| crystal | space group | functional | remark | total magnetic moment per formula unit [μB] |
|---|---|---|---|---|
| CaTe2 | Pa-3 | DFT (r2SCAN) | - | 0.00 |
| Li3Sn | R-3m | DFT (r2SCAN) | - | 0.00 |
| KLi3TiS4 | P-43m | r²SCANh | - | 0.00 |
| CoNi4Cu3 | P1 | DFT (PBEsol) | another spin order may be lower | 3.55 |
| PdPt2P6 | Pnnm | r²SCAN+rVV10 | - | 0.00 |
| LiMgAsS4 | I-4 | DFT (r2SCAN) | - | 0.00 |
| LaBiHf2O7 | Cc | DFT (r2SCAN) | - | 0.00 |
| MgNi2Sn | Fm-3m | DFT (r2SCAN) | - | 0.00 |
| SbPO2F6 | P-1 | r²SCAN+rVV10 | - | 0.00 |
| CoPt5 | P4/mmm | DFT (LDA) | - | 2.58 |
| Ni5Li | P4/mmm | DFT (r2SCAN) | another spin order may be lower | 3.36 |
| CoZn8 | P-62m | PBEsol+SOC | - | 0.32 |
| ZrTi5Co4 | P4/mmm | DFT (r2SCAN) | - | 3.51 |
| Ce2BiO2 | I4/mmm | DFT (PBEsol) | other calculations of this phase find no net moment | 1.04 |
| Nb6PdSb | Pm-3 | DFT (r2SCAN) | - | 0.00 |
| Cs2BeVF6 | Pmc21 | r²SCAN+U | - | 0.00 |
| TaCo2 | Fd-3m | DFT (PBEsol) | - | 0.57 |
| Li15CuNb2O15 | C2/m | DFT (r2SCAN) | - | 0.00 |
| Ti3Mn | Immm | DFT (r2SCAN) | - | 0.00 |
| W19MoSi4 | Pmmm | DFT (r2SCAN) | - | 0.00 |
| Ti2WCo9 | R3m | DFT (r2SCAN) | - | 7.06 |
| RuO2 (ruthenium oxide) | P42/mnm | DFT (PBEsol) | - | 0.00 |
| HfMnSb | Pnma | DFT (r2SCAN) | - | 0.00 |
| Zr2Re3Zn | R-3m | DFT (r2SCAN) | - | 0.00 |